DFT results

## rock-salt aluminium nitride
DFT (PBEsol) results
volume of the conventional unit cell: 66.20 Å³
number of atoms in the cell: 8

## indium metal [Fm-3m, cubic]
DFT (PBEsol) results
volume of the conventional unit cell (4 atoms): 102.5 Å³

## magnesium nickel phosphide MgNi$_{4}$P$_{2}$ [P4$_{2}$/mnm, tetragonal]
r2SCAN meta-GGA results
volume of the conventional unit cell (14 atoms): 168.4 Å³

## FeCs$_{2}$GeTe$_{4}$ [I-42m, tetragonal]
HSE06 hybrid DFT results
volume of the conventional unit cell (16 atoms): 619.7 Å³
volume per atom: 38.73 Å³

## strontium tin oxide [C2/c, monoclinic]
r2SCAN meta-GGA results
volume of the conventional unit cell: 608.4 Å³
number of formula units Z: 8

## platinum silver oxide Pt$_{3}$AgO [C2/m, monoclinic]
r2SCAN meta-GGA results
volume of the conventional unit cell: 2366 Å³
number of atoms in the cell: 160

## lithium cobalt tantalum oxide Li$_{2}$Co$_{3}$TaO$_{8}$ [R-3m, rhombohedral]
DFT (PBEsol) results
volume of the conventional unit cell (hexagonal axes): 399.8 Å³
number of formula units Z: 3

## MgB2C2 [Pnnm]
HSE06 hybrid DFT results
volume of the conventional unit cell (Z = 2): 91.81 Å³

## zinc pyroarsenate [C2/m, monoclinic]
SevenNet-l3i5 (machine-learned potential) results
volume of the conventional unit cell (Z = 2): 274.4 Å³

## magnesium zinc oxide MgZn$_{3}$O$_{4}$ [Cm, monoclinic]
r2SCAN meta-GGA results
volume of the conventional unit cell: 189.6 Å³
number of atoms in the cell: 16
volume per atom: 11.85 Å³

## SrZn$_{5}$ intermetallic [P6/mmm, hexagonal]
r2SCAN meta-GGA results
volume of the conventional unit cell: 109.0 Å³
number of formula units Z: 1

## MoRhCoCu intermetallic [F-43m, cubic]
MACE-MPA-0 (machine-learned potential) results
remark: not the ground state
volume of the conventional unit cell (16 atoms): 211.5 Å³